Calculated properties

Calculations on a nitrogen substitutional on oxygen in wolframite-type GaTaO4 (Wyckoff site 4g, x = 0.27, y = 0.39, z = 0.42) with HSE yield a zero-phonon line (ZPL) for electron capture at q = 0 of 2.93 eV, a Franck–Condon shift for electron capture at charge 0 of 1.30 eV, a mean phonon energy Eph for capture of an electron by the 0 charge state of 60 meV, a lower limit of the Huang-Rhys parameter for electron capture at q = 0 of 21.7, a classical barrier for nonradiative electron capture in the 0 charge state of 0.51 eV and a peak photon energy emitted if electron capture by the 0 charge state is radiative of 1.63 eV.